Within PET-OMat-S (machine-learned potential), TlKGe2H6 (Pm, No. 6) is found to have a minimum optical phonon frequency ω_min at the Γ point (imaginary modes negative) of 33.34 1/cm.
Ag2LuLiP2 (P-3m1, No. 164) was studied in DFT-PBEsol, where its minimum optical phonon frequency ω_min at the Γ point (imaginary modes negative) equals 65.90 1/cm.
Within SevenNet-0 (machine-learned potential), AuBaSi2Ge (I4mm, No. 107) is found to have a minimum optical phonon frequency ω_min at the Γ point (imaginary modes negative) of 47.84 1/cm.
Within SevenNet-l3i5 (machine-learned potential), Ba2SnO4 (barium orthostannate) (Pbam, No. 55) (fixed Ba2PtO4 cell) is found to have a minimum optical phonon frequency ω_min at the Γ point (imaginary modes negative) of 63.82 1/cm.
AlPO4 (aluminum phosphate) (P2_1, No. 4) ((001) in-plane biaxial strain of -2.4%) was studied in DFT-r2SCAN, where its minimum optical phonon frequency ω_min at the Γ point (imaginary modes negative) equals 49.28 1/cm.
LaTiPt2Zn (I-4m2) (+2.25% biaxial strain in the (100) plane, other dimensions held) was studied in SevenNet-l3i5 (machine-learned potential), where its minimum optical phonon frequency ω_min at the Γ point (imaginary modes negative) equals 18.40 1/cm.
Within r2SCAN+D3(BJ)-ATM, Cs3FrBr4 (Cmmm, No. 65) is found to have a minimum optical phonon frequency ω_min at the Γ point (imaginary modes negative) of 20.24 1/cm, a one-third of the trace of the high-frequency dielectric tensor of 2.494 and a directionally averaged long-wavelength refractive index of 1.579.
TeSe3O8 (Ama2, No. 40) (under uniaxial strain of -3% in the [010] direction) was studied in PET-OMat-S+D3(BJ) (machine-learned potential), where its minimum optical phonon frequency ω_min at the Γ point (imaginary modes negative) equals -48.87 1/cm.
InGa2P3 (I-4m2) was studied in GFN1-xTB (tight binding), where its minimum optical phonon frequency ω_min at the Γ point (imaginary modes negative) equals 67.12 1/cm.
ordered Hf0.6Zr0.4N (C2/m, No. 12) was studied in PET-OMAD-S (machine-learned potential), where its minimum optical phonon frequency ω_min at the Γ point (imaginary modes negative) equals 103.5 1/cm.
Within DFT-PBEsol, ordered PtSe0.5S0.5 (Fmmm, No. 69) (under uniaxial strain of -2.25% in the [100] direction) is found to have a minimum optical phonon frequency ω_min at the Γ point (imaginary modes negative) of 64.49 1/cm.
Hf4N (Cmmm, No. 65) was studied in DFT-HSE06, where its minimum optical phonon frequency ω_min at the Γ point (imaginary modes negative) equals 33.10 1/cm.
ordered Hg0.5Mg0.5Se (Pmc2_1, No. 26) was studied in DFT (LDA), where its minimum optical phonon frequency ω_min at the Γ point (imaginary modes negative) equals 20.17 1/cm.
Cd2Ge (Fm-3m, No. 225) was studied in PET-MAD-S 1.6 (machine-learned potential), where its minimum optical phonon frequency ω_min at the Γ point (imaginary modes negative) equals 95.72 1/cm.
ordered Sc4ZrZn0.5Hg0.5 (I4/mmm, No. 139) (under uniaxial strain of +1% in the [110] direction) was studied in DFT-PBEsol, where its minimum optical phonon frequency ω_min at the Γ point (imaginary modes negative) equals 60.15 1/cm.
Within PET-MAD-S 1.6 (machine-learned potential), In3AlAs4 (R3m) is found to have a minimum optical phonon frequency ω_min at the Γ point (imaginary modes negative) of 37.67 1/cm.